First-principles data

compound, symmetry, method, remark, result
tetragonal Ba3CaF8, #139, r2SCAN, -, computed least direct gap 7.28 eV
Sc2TeS2, Immm, HSE06+D3, -, computed least direct gap 2.00 eV; computed band gap with spin-orbit coupling 1.28 eV; density 3.93 g/cm³; energy above competing phases 43 meV/atom
monoclinic Cs2Cu2HgCl6, #12, HSE06, -, computed least direct gap 1.29 eV; computed band gap with spin-orbit coupling 1.28 eV; computed least direct gap with spin-orbit coupling 1.28 eV
monoclinic CsVO(SO4)2, #14, HSE06, -, computed least direct gap 3.34 eV; computed band gap with spin-orbit coupling 3.34 eV
NaNd2OsO6, P21/c, r2SCAN, 4f levels left out, computed least direct gap 1.50 eV; computed band gap with spin-orbit coupling 1.33 eV
trigonal Cs3Ca2SnCl9, #164, HSE06, -, computed least direct gap 4.85 eV; computed band gap with spin-orbit coupling 4.52 eV; computed least direct gap with spin-orbit coupling 4.70 eV
monoclinic K2Li2UTe4, #12, HSE06, -, computed least direct gap 2.01 eV
perovskite calcium hafnium oxide, -, HSE06, -, computed least direct gap 6.15 eV; density 6.96 g/cm³; energy above competing phases -34 meV/atom